Simulation summary

1L-HfS2/1L-WSe2 by r2SCAN+rVV10 => binding energy Eb 15.64 meV/Å^2, d_interlayer 3.473 Å, interface dipole 0.066 eV
1L-ZrSe2/1L-WSe2 by r2SCAN+rVV10 => binding energy Eb 15.54 meV/Å^2, d_interlayer 3.552 Å, interface dipole 0.095 eV
1L-PbFI/1L-Bi2Te3 by r2SCAN+rVV10 => binding energy Eb 11.18 meV/Å^2, d_interlayer 3.72 Å
1L-LaOI/1L-MoTeSe by r2SCAN+rVV10 => binding energy Eb 13.0 meV/Å^2, d_interlayer 3.65 Å, interface dipole -0.122 eV
1L-SrFI/1L-PtSTe by r2SCAN+rVV10 => binding energy Eb 10.6 meV/Å^2, d_interlayer 3.92 Å, interface dipole -0.101 eV
1L-Mo0.25W0.75Te2/1L-SnS by r2SCAN+rVV10 => binding energy Eb 19.58 meV/Å^2, d_interlayer 3.572 Å, interface dipole -0.044 eV
WSTe on phosphorene by r2SCAN+rVV10 => binding energy Eb 18.79 meV/Å^2, d_interlayer 3.725 Å, interface dipole -0.155 eV
1L-GeSe/1L-phosphorene by r2SCAN+rVV10 => binding energy Eb 20.9 meV/Å^2, d_interlayer 3.34 Å, interface dipole -0.0465 eV
1L-Sb2Te3/1L-GeH by r2SCAN+rVV10 => binding energy Eb 9.07 meV/Å^2, d_interlayer 2.78 Å, interface dipole -0.00168 eV
1L-HfSSe/1L-Mo0.75W0.25Te2 by r2SCAN+rVV10 => binding energy Eb 15.7 meV/Å^2, d_interlayer 3.67 Å, interface dipole 0.138 eV
InSe on ZrSe2 by r2SCAN+rVV10 => binding energy Eb 12.63 meV/Å^2, d_interlayer 3.454 Å, interface dipole -0.057 eV
1L-PtTeSe/1L-PtSe2 by r2SCAN+rVV10 => binding energy Eb 15.49 meV/Å^2, d_interlayer 3.33 Å, interface dipole 0.108 eV
1L-In2Se3-tet/1L-SnSe by r2SCAN+rVV10 => binding energy Eb 16.32 meV/Å^2, d_interlayer 3.382 Å, interface dipole -0.035 eV
1L-ZrS2/1L-Mo0.25W0.75S2 by r2SCAN+rVV10 => binding energy Eb 15.9 meV/Å^2, d_interlayer 3.31 Å, interface dipole 0.0702 eV
1L-WTeS/1L-Mo0.75W0.25Te2 by r2SCAN+rVV10 => binding energy Eb 17.8 meV/Å^2, d_interlayer 3.60 Å, interface dipole 0.129 eV
1L-PtSTe/1L-Mo0.5W0.5S2 by r2SCAN+rVV10 => binding energy Eb 16.16 meV/Å^2, d_interlayer 3.65 Å, interface dipole -0.112 eV
1L-phosphorene/1L-PtO2 by r2SCAN+rVV10 => binding energy Eb 18.68 meV/Å^2, d_interlayer 2.998 Å
1L-WTeS/1L-HfSeS by r2SCAN+rVV10 => binding energy Eb 15.53 meV/Å^2, d_interlayer 3.344 Å, interface dipole 0.002 eV
1L-ScOBr/1L-WS2 by r2SCAN+rVV10 => binding energy Eb 12.6 meV/Å^2, d_interlayer 3.45 Å, interface dipole -0.0503 eV
HfSeS on MoTeS by r2SCAN+rVV10 => binding energy Eb 15.5 meV/Å^2, d_interlayer 3.31 Å, interface dipole -0.0291 eV
1L-MoSi2N4/1L-HfNI by r2SCAN+rVV10 => binding energy Eb 18.03 meV/Å^2, d_interlayer 3.518 Å, interface dipole -0.073 eV
1L-MoTeSe/1L-ZrSSe by r2SCAN+rVV10 => binding energy Eb 15.57 meV/Å^2, d_interlayer 3.477 Å, interface dipole -0.077 eV
1L-CdI2/1L-MoS2 by r2SCAN+rVV10 => binding energy Eb 12.91 meV/Å^2, d_interlayer 3.608 Å, interface dipole -0.101 eV
1L-Sb2Te2Se/1L-PbI2 by r2SCAN+rVV10 => binding energy Eb 10.7 meV/Å^2, d_interlayer 3.75 Å, interface dipole 0.0448 eV